Calculated properties

Calculations on B2 CoAl with DFT (PBEsol) yield a Fermi velocity averaged over the Fermi surface of 3.032 10⁵ m/s, a Hill shear modulus of 120.0 GPa, a VRH-averaged elastic modulus E of 298.9 GPa, an elastic tensor component C11 of 305.1 GPa, an elastic tensor component C12 of 141.4 GPa and an elastic tensor component C44 of 155.1 GPa. Measurements on CoAl (Pm-3m) find a Young's modulus of 300 GPa (B2, 250 K).

With HSE06 hybrid DFT, we obtain for ScTiNbAu (space group P4mm) (remark: doubtful) a Fermi velocity averaged over the Fermi surface of 3.874 10⁵ m/s.

With DFT (PBEsol), we obtain for α-NiS (space group P63/mmc) (-2.25% biaxial strain in the (0001) plane) (remark: doubtful) a Fermi velocity averaged over the Fermi surface of 3.587 10⁵ m/s.

With DFT-LDA, we obtain for BaZrN₂ (space group R-3m) ((10-10) plane strained biaxially by +0.8%) a Fermi velocity averaged over the Fermi surface of 3.039 10⁵ m/s.

Calculations on AgCu (space group P4/mmm) (+1% uniaxial strain along [100]) with MN12-SX (remark: doubtful) yield a Fermi velocity averaged over the Fermi surface of 15.06 10⁵ m/s.

Calculations on Pd₂PtSn (space group P4/mmm) (-4.5% biaxial strain parallel to (001), zero out-of-plane strain) with HISS yield a Fermi velocity averaged over the Fermi surface of 3.571 10⁵ m/s, a strain-induced change in total energy of 102.3 meV/atom and an avg. in-plane stress (+ = tension) of -26.10 GPa.

With r2SCAN+rVV10, we obtain for SnTe3 (space group P4/mmm) (remark: doubtful) a Fermi velocity averaged over the Fermi surface of 10.29 10⁵ m/s.

Calculations on LaNi₂Ge (space group R-3m) with rev-vdW-DF2 yield a Fermi velocity averaged over the Fermi surface of 4.082 10⁵ m/s.